| Formula | Symmetry | System | Method | Remark | Result |
|---|---|---|---|---|---|
| SnRhCoZr | F-43m | recoil-free γ-ray resonance absorption by tin-119 | r²SCAN | - | isomer shift against CaSnO3 or SnO2 (Sn) 1.24 mm/s; quadrupole splitting (Sn) 0.00 mm/s |
| Sn₂Zn₄Rh₈CdMg | I4/mmm | - | WC | doubtful: it includes the strain energy of another functional's geometry | formation energy -0.43 eV/atom |